Simulation summary

When ordered Mo0.5W0.5Ge2 in Cmmm (m/n superlattice, m = 1, n = 1) is calculated with r2SCAN, the avg. distance from Mo to its 10 NNs is 2.711 angstrom.